Q: What does PBE+U give for Cs3MnO5Se (P-1, triclinic)?
A: The magnetic moment per formula unit is 0.00 μB.

Task: estimate the SCAN+rVV10 result for Au2CoIn2 (P-3m1, trigonal) (remark: another spin order may be lower).
Answer: magnetic moment per formula unit 2.09 μB

Task: estimate the PBEsol result for α-MnS (Fm-3m) (remark: not the ground state).
Answer: magnetic moment per formula unit 4.41 μB

Q: What does r2SCAN+rVV10 give for FMnSe3V (P3m1, trigonal)?
A: The magnetic moment per formula unit is 5.00 μB.

Q: What does PBE give for Ge2Ni2Zr (I4/mmm, tetragonal)?
A: The magnetic moment per formula unit is 0.00 μB.

Task: estimate the PBE+U result for Co2CsF8Rb (P4/nmm, tetragonal).
Answer: magnetic moment per formula unit 0.00 μB

Q: What does rev-vdW-DF2 give for S2Se6Sn3V (P3m1, trigonal) (remark: another spin order may be lower)?
A: The magnetic moment per formula unit is 1.14 μB.

Q: What does r2SCAN give for Cu3O4 (P4/m, tetragonal)?
A: The magnetic moment per formula unit is 0.00 μB.